C15H9BrClN2O3Re (No. 2) by r2SCAN+rVV10 -> mean Bader charge on chlorine atoms -0.24 e
La6Rh2IrTe3 (No. 12) by r2SCAN+rVV10 -> mean Bader charge on lanthanum atoms 1.49 e, mean Bader charge on rhodium atoms -1.67 e, mean Bader charge on iridium atoms -1.85 e, mean Bader charge on tellurium atoms -1.25 e
Na2UW2O10 (No. 2) by r2SCAN -> mean Bader charge on sodium atoms 0.91 e, mean Bader charge on uranium atoms 3.04 e, mean Bader charge on tungsten atoms 3.10 e, mean Bader charge on oxygen atoms -1.11 e
CsRb2Bi2Cl9 (No. 164) by r2SCAN+rVV10 -> mean Bader charge on cesium atoms 0.89 e, mean Bader charge on rubidium atoms 0.90 e, mean Bader charge on bismuth atoms 1.71 e, mean Bader charge on chlorine atoms -0.68 e
MoCoIr2 (No. 40) by r2SCAN -> mean Bader charge on molybdenum atoms 1.06 e, mean Bader charge on cobalt atoms 0.18 e, mean Bader charge on iridium atoms -0.62 e
TbCuAl (P-62m) by r2SCAN -> mean Bader charge on terbium atoms 1.42 e, mean Bader charge on copper atoms -1.71 e, mean Bader charge on aluminum atoms 0.29 e
Ca2CdTeO6 (P21/c) by r2SCAN -> mean Bader charge on calcium atoms 1.62 e, mean Bader charge on cadmium atoms 1.35 e, mean Bader charge on tellurium atoms 3.41 e, mean Bader charge on oxygen atoms -1.33 e
La8Ru3Ir2 (No. 12) by r2SCAN -> mean Bader charge on lanthanum atoms 1.12 e, mean Bader charge on ruthenium atoms -1.68 e, mean Bader charge on iridium atoms -1.96 e
K2Cr2TiS6 (C2/m) by r2SCAN -> mean Bader charge on potassium atoms 0.82 e, mean Bader charge on chromium atoms 1.42 e, mean Bader charge on titanium atoms 1.92 e, mean Bader charge on sulfur atoms -1.07 e
C3H8INO2 (P21/c) by r2SCAN+rVV10 -> mean Bader charge on carbon atoms 0.66 e, mean Bader charge on hydrogen atoms 0.29 e, mean Bader charge on oxygen atoms -1.23 e, mean Bader charge on nitrogen atoms -1.14 e, mean Bader charge on iodine atoms -0.70 e
C15 LuIr2 by r2SCAN -> mean Bader charge on lutetium atoms 1.70 e, mean Bader charge on iridium atoms -0.85 e
MgNb2Pd9 (No. 123) by r2SCAN -> mean Bader charge on magnesium atoms 1.60 e, mean Bader charge on niobium atoms 1.51 e, mean Bader charge on palladium atoms -0.51 e
AuAsF6 (No. 206) by r2SCAN -> mean Bader charge on gold atoms 0.86 e, mean Bader charge on arsenic atoms 3.24 e, mean Bader charge on fluorine atoms -0.68 e
ordered Zr0.5Ti0.5B2 (No. 71) by r2SCAN -> mean Bader charge on zirconium atoms 1.66 e, mean Bader charge on titanium atoms 1.51 e, mean Bader charge on boron atoms -0.79 e
TiAg2 (P6/mmm) by r2SCAN -> mean Bader charge on titanium atoms 1.11 e, mean Bader charge on silver atoms -0.56 e
Sc5Co4Al (No. 123) by r2SCAN -> mean Bader charge on scandium atoms 1.41 e, mean Bader charge on cobalt atoms -1.49 e, mean Bader charge on aluminum atoms -1.11 e
NiGaO3 (No. 2) by r2SCAN+U -> mean Bader charge on nickel atoms 1.48 e, mean Bader charge on gallium atoms 1.99 e, mean Bader charge on oxygen atoms -1.16 e
ScCu2 (No. 139) by r2SCAN -> mean Bader charge on scandium atoms 1.51 e, mean Bader charge on copper atoms -0.76 e
Ba3HfTa4O15 (No. 7) by r2SCAN -> mean Bader charge on barium atoms 1.63 e, mean Bader charge on hafnium atoms 2.72 e, mean Bader charge on tantalum atoms 3.04 e, mean Bader charge on oxygen atoms -1.32 e
SrPtAl4 (No. 63) by r2SCAN -> mean Bader charge on strontium atoms 1.25 e, mean Bader charge on platinum atoms -4.18 e, mean Bader charge on aluminum atoms 0.73 e
Na2PdIn2O6 (No. 12) by r2SCAN -> mean Bader charge on sodium atoms 0.88 e, mean Bader charge on palladium atoms 1.44 e, mean Bader charge on indium atoms 1.89 e, mean Bader charge on oxygen atoms -1.16 e
C13H18BrNO2S (No. 2) by r2SCAN+rVV10 -> mean Bader charge on carbon atoms 0.01 e, mean Bader charge on hydrogen atoms 0.06 e, mean Bader charge on oxygen atoms -1.39 e, mean Bader charge on nitrogen atoms -1.42 e, mean Bader charge on sulfur atoms 3.19 e, mean Bader charge on bromine atoms -0.21 e
Ce5Si3 (No. 140) by r2SCAN -> mean Bader charge on cerium atoms 0.95 e, mean Bader charge on silicon atoms -1.59 e
BaSr2Cu (No. 63) by r2SCAN+rVV10 -> mean Bader charge on barium atoms 0.67 e, mean Bader charge on strontium atoms 0.68 e, mean Bader charge on copper atoms -2.04 e